DFT results

lanthanum magnesium germanide (La₂Mg₆Ge₃) (P6̄2m); DFT-r2SCAN; resistivity times mean free path along worst axis 102 ×10⁻¹⁶ Ω m²
Cd4 S1 Se2 Te1 (I4̄2m), Cd vacancy; DD-RSH-CAM (remark: further charges may be stable); transition level above valence band (+3/+2) 0.05 eV; transition level below conduction band (+3/+2) 1.96 eV; transition level above valence band (+2/0) 0.76 eV; transition level below conduction band (+2/0) 1.25 eV; transition level above valence band (0/-2) 1.13 eV; transition level below conduction band (0/-2) 0.87 eV
Hg4 Mg1 Se1 Te4 (R3m); r2SCAN+D3(BJ)-ATM; formation energy -0.35 eV per atom
neodymium ytterbium sulfide (NdYb₃S₆) (P2₁/m); r2SCAN+rVV10; states at the Fermi level 0.54 per eV per atom
LiBe4P3 (R-3m); DFT-HSE06; computed band gap 1.45 eV
Ta₆Ni₁₆Si₇ G phase; DFT-r2SCAN; plasma frequency 1.78 eV; rms Fermi velocity 1.66 ×10⁵ m/s; resistivity times mean free path 30.1 ×10⁻¹⁶ Ω m²
Sr2MgPt4Zn3 (P-4m2); DFT-r2SCAN; mean interband ε2 from 800 to 2500 nm 38
ScPd₅Al₂ intermetallic (I4/mmm); DFT-r2SCAN; states at the Fermi level per eV per atom of its element (Sc 3d) 0.24; states at the Fermi level per eV per atom of its element (Pd 4d) 0.15; states at the Fermi level per eV per atom of its element (Al 3p) 0.25
InGaBi₂ intermetallic (I4̄2d); r2SCAN+rVV10; shear modulus 20.3 GPa; Young's modulus 52.5 GPa; Poisson ratio 0.29; density 7.25 g/cm³; hydrostatic bulk modulus 41.5 GPa; universal anisotropy index 0.64
Si (100)–RhSi interface; DFT-r2SCAN; interface energy 1.37 J/m²
I41md TaAs(101) on Pa-3 PdAs2(110); r2SCAN+rVV10; work of separation 2.61 J/m²; shortest distance across 2.40 Å; contact potential -0.144 eV
Hf6InN (R-3); DFT-r2SCAN; mean interband ε2 from 800 to 2500 nm 35
Sr₂Mg₂Pd intermetallic (C2/c); DFT-r2SCAN; quadrupole coupling size (Mg) 5.45 MHz; highest NQR line (Mg) 1.54 MHz; field gradient Vzz (Pd) -3.73 ×10²¹ V/m²; field gradient's asymmetry (Pd) 0.44; quadrupole coupling size (Pd) 59.5 MHz; highest NQR line (Pd) 17.2 MHz
CuPuSnS3 (P21/m); DFT-HSE06; computed least direct gap 1.72 eV
YbPt intermetallic (Pm3̄m), +2.4% biaxial strain in the (111) plane, other dimensions held; DFT-PBEsol; density of states within about 0.2 eV of the Fermi level 0.264 states/eV per atom; mean Fermi velocity 2.979 10⁵ m/s; energy relative to the unstrained cell 14.72 meV/atom; mean in-plane stress, positive in tension 4.897 GPa
weberite-type Na₂NiInF₇ (Pnma); r2SCAN+U; largest spin moment within a sphere 1.74 μB; mean spin splitting in the top 1 eV of filled states 0.005 eV; mean spin splitting in the bottom 1 eV of empty states 0.019 eV; best other order less best altermagnet 0.2 meV per magnetic atom